First-principles data

Calculations on PbUS₃ (space group Pnma) with r2SCAN+rVV10 yield an energy above the convex hull of 60 meV atom⁻¹, an energy of cohesion of 4.97 eV per atom, a DOS(E_F) of 0.42 per eV per atom, a γ_band of 4.95 mJ/(mol K²), a density ρ of 6.67 g/cm^3 and a formation energy with SOC of -1.256 eV per atom.

With r2SCAN meta-GGA, we obtain for TiMn (space group Pm-3m) an energy above the convex hull of 0.0 meV atom⁻¹, an energy of cohesion of 4.08 eV per atom, a DOS(E_F) of 0.87 per eV per atom, a γ_band of 4.08 mJ/(mol K²) and a density ρ of 6.14 g/cm^3.

With r2SCAN meta-GGA, we obtain for MgIn2(BO3)2 (space group P-1) a constant-volume heat capacity at 50 K of 32 J/(mol K), a constant-volume heat capacity at 100 K of 80 J/(mol K), a constant-volume heat capacity at 200 K of 146 J/(mol K), a constant-volume heat capacity at 298 K of 185 J/(mol K), a constant-volume heat capacity at 600 K of 238 J/(mol K) and a constant-volume heat capacity at 1000 K of 258 J/(mol K).

With r2SCAN+rVV10, we obtain for Cs2HgTeBr6 (space group Fm-3m) an energy above the convex hull of 95 meV atom⁻¹, an energy of cohesion of 2.44 eV per atom, a DOS(E_F) of 0.03 per eV per atom, a γ_band of 0.8 mJ/(mol K²), a density ρ of 4.81 g/cm^3 and a formation energy with SOC of -1.068 eV per atom.

With r2SCAN meta-GGA, we obtain for Mg₄Pd₃Ag (space group R-3m) an energy above the convex hull of 7 meV atom⁻¹, an energy of cohesion of 3.34 eV per atom, a DOS(E_F) of 0.33 per eV per atom, a γ_band of 6.24 mJ/(mol K²) and a density ρ of 6.69 g/cm^3.

With PBEsol+DMFT, we obtain for Sc₅CoAg₄ (space group P4/mmm) a γ of 24.04 mJ/(mol K²).

Calculations on CrAsTe4 (space group P2/m) with r2SCAN+rVV10 yield an energy above the convex hull of 53 meV atom⁻¹, an energy of cohesion of 2.95 eV per atom, a DOS(E_F) of 0.35 per eV per atom, a γ_band of 5.04 mJ/(mol K²), a density ρ of 6.55 g/cm^3 and a formation energy with SOC of -0.152 eV per atom.

Calculations on Ta₆MoCo₅ (space group Immm) with PBEsol+DMFT (remark: not the ground state) yield a γ of 94.85 mJ/(mol K²).

Calculations on Ca(N₂H₄)₂(BH₄)₂ (space group C2/m) with r2SCAN+rVV10 yield a phonon entropy at 50 K of 21 J/(mol K), a phonon entropy at 100 K of 69 J/(mol K), a phonon entropy at 200 K of 166 J/(mol K), a phonon entropy at 298 K of 246 J/(mol K), a phonon entropy at 600 K of 442 J/(mol K) and a phonon entropy at 1000 K of 637 J/(mol K).

Calculations on Ca2Ni2Si (space group Immm) with r2SCAN meta-GGA yield an energy above the convex hull of 21 meV atom⁻¹, an energy of cohesion of 4.05 eV per atom, a DOS(E_F) of 0.53 per eV per atom, a γ_band of 6.20 mJ/(mol K²) and a density ρ of 4.02 g/cm^3.

With r2SCAN+rVV10, we obtain for Tl₂MnU₂Se₆ (space group C2/m) an energy above the convex hull of 43 meV atom⁻¹, an energy of cohesion of 4.42 eV per atom, a DOS(E_F) of 0.21 per eV per atom, a γ_band of 5.4 mJ/(mol K²), a density ρ of 7.14 g/cm^3 and a formation energy with SOC of -1.087 eV per atom.

Calculations on TmPtSn (space group P-62m) with r2SCAN meta-GGA (remark: 4f levels left out) yield an energy above the convex hull of 0.0 meV atom⁻¹, a DOS(E_F) of 0.29 per eV per atom, a γ_band of 2.01 mJ/(mol K²), a density ρ of 12.74 g/cm^3 and a formation energy with SOC of -1.174 eV per atom.

With r2SCAN meta-GGA, we obtain for NaEu₂O₃ (space group Immm) an energy above the convex hull of 0.0 meV atom⁻¹, an energy of cohesion of 5.15 eV per atom, a DOS(E_F) of 1.01 per eV per atom, a γ_band of 14.28 mJ/(mol K²) and a density ρ of 6.85 g/cm^3.

With r2SCAN meta-GGA, we obtain for Ca2PtIn8 (space group P4/mmm) an energy above the convex hull of 20 meV atom⁻¹, an energy of cohesion of 3.11 eV per atom, a DOS(E_F) of 0.35 per eV per atom, a γ_band of 9.1 mJ/(mol K²), a density ρ of 7.39 g/cm^3 and a formation energy with SOC of -0.472 eV per atom.

Calculations on Mg₅MnSb₄ (space group P3m1) with r2SCAN+rVV10 yield a constant-volume heat capacity at 50 K of 90 J/(mol K), a constant-volume heat capacity at 100 K of 170 J/(mol K), a constant-volume heat capacity at 200 K of 223 J/(mol K), a constant-volume heat capacity at 298 K of 237 J/(mol K), a constant-volume heat capacity at 600 K of 246 J/(mol K) and a constant-volume heat capacity at 1000 K of 248 J/(mol K).

With r2SCAN meta-GGA, we obtain for CrMnFe (space group P-3m1) an energy above the convex hull of 104 meV atom⁻¹, an energy of cohesion of 3.69 eV per atom, a DOS(E_F) of 0.97 per eV per atom, a γ_band of 6.84 mJ/(mol K²) and a density ρ of 7.15 g/cm^3.

With r2SCAN meta-GGA, we obtain for PdGa2 (space group Cmce) an energy above the convex hull of 36 meV atom⁻¹, an energy of cohesion of 3.68 eV per atom, a DOS(E_F) of 0.31 per eV per atom, a γ_band of 2.16 mJ/(mol K²) and a density ρ of 8.11 g/cm^3.

With PBEsol+DMFT, we obtain for MoFe₂Al (space group Fm-3m) (remark: not the ground state) a γ of 21.084 mJ/(mol K²).

With r2SCAN+rVV10, harmonic, at constant volume, we obtain for Ba₃Zn₂Ga₄ (space group P-6m2) a lattice specific heat at 298 K in the harmonic approximation (r2SCAN) of 218.7 J/(mol K).

With r2SCAN meta-GGA, we obtain for La₃MgCu₂ (space group P4/mmm) an energy above the convex hull of 42 meV atom⁻¹, an energy of cohesion of 3.66 eV per atom, a DOS(E_F) of 0.89 per eV per atom, a γ_band of 12.54 mJ/(mol K²) and a density ρ of 5.90 g/cm^3.

Calculations on Na₄PbNiO₃ (space group P4/mmm) (double counting: following, bands: pbesol, kelvin: 600) with PBEsol+DMFT at 600 K yield a magnetic-ion contribution to the states at the poorer edge of the DMFT gap (0 if there is no gap or a wide band sets it) of 0.00 % and an electronic heat capacity coefficient by DMFT of 2.7 mJ/(mol K²).

With r2SCAN meta-GGA, we obtain for CsZn₂(BO₃)Cl₂ (space group R32) a phonon entropy at 50 K of 48.6 J/(mol K), a phonon entropy at 100 K of 108.9 J/(mol K), a phonon entropy at 200 K of 199.8 J/(mol K), a phonon entropy at 298 K of 264.6 J/(mol K), a phonon entropy at 600 K of 397.8 J/(mol K) and a phonon entropy at 1000 K of 505.8 J/(mol K).

Calculations on amorphous aluminum zirconium titanium oxide (Al₀.₇₆Zr₀.₁₉Ti₀.₀₅O₁.₆₂) with r2SCAN+rVV10 (remark: a learned potential made the glass) yield a phonon contribution to the entropy at 300 K of 1.71 k_B per atom and a zero-point energy (ZPE) of 85.7 meV atom⁻¹.

With r2SCAN+rVV10, we obtain for La₂RuC (space group Immm) an energy above the convex hull of 122 meV atom⁻¹, an energy of cohesion of 5.93 eV per atom, a DOS(E_F) of 0.72 per eV per atom, a γ_band of 6.80 mJ/(mol K²) and a density ρ of 6.19 g/cm^3.

Calculations on BaCrF₇ (space group P2₁/c) with r2SCAN+U yield an energy above the convex hull of 16 meV atom⁻¹, a DOS(E_F) of 0.47 per eV per atom, a γ_band of 9.99 mJ/(mol K²) and a density ρ of 4.19 g/cm^3.

Calculations on SrGeO₃ (strontium germanate) (space group P2₁2₁2₁) with r2SCAN meta-GGA yield a phonon entropy at 50 K of 11.0 J/(mol K), a phonon entropy at 100 K of 35.0 J/(mol K), a phonon entropy at 200 K of 79.5 J/(mol K), a phonon entropy at 298 K of 114.5 J/(mol K), a phonon entropy at 600 K of 189.0 J/(mol K) and a phonon entropy at 1000 K of 249.5 J/(mol K).

With r2SCAN meta-GGA, we obtain for Sc₅Hf₅Si₆ (space group Amm2) an energy above the convex hull of 52 meV atom⁻¹, an energy of cohesion of 5.76 eV per atom, a DOS(E_F) of 0.72 per eV per atom, a γ_band of 27.2 mJ/(mol K²), a density ρ of 7.02 g/cm^3 and a formation energy with SOC of -0.765 eV per atom.

With r2SCAN+rVV10, we obtain for NiGa₂Te₄ (space group P1) a phonon entropy at 50 K of 50.4 J/(mol K), a phonon entropy at 100 K of 121.8 J/(mol K), a phonon entropy at 200 K of 223.3 J/(mol K), a phonon entropy at 298 K of 288.4 J/(mol K), a phonon entropy at 600 K of 408.1 J/(mol K) and a phonon entropy at 1000 K of 497.0 J/(mol K).

Calculations on RhCu3 (space group I4/mmm) with PBEsol+DMFT yield a γ of 6.204 mJ/(mol K²).

With PBEsol+DMFT, we obtain for Co3Pd2Ge3 (space group P3m1) a γ of 35.792 mJ/(mol K²).

Calculations on Y₂W₂C₃ (space group C2/m) (element: C) with a learned potential, harmonic, on a structure that the potential relaxed and DFT didn't yield an edge ratio ν_high/ν_low of the lowest-lying vibrational band gap predicted by an ML potential (1 for a gapless spectrum) of 1.97, a ZPE (MLIP) of 63.6 meV atom⁻¹, a S_vib (298 K, MLIP) of 147.7 J/(mol K), a C-projected average phonon frequency ⟨ω⟩ (ML potential) of 566 1/cm and a 1D u_rms (C, 298 K, ML potential) of 0.063 Å.

Calculations on amorphous Sb29Ge28Si6S37 with r2SCAN+rVV10 (remark: a learned potential made the glass) yield a phonon contribution to the entropy at 300 K of 4.29 k_B per atom and a zero-point energy (ZPE) of 34.4 meV atom⁻¹.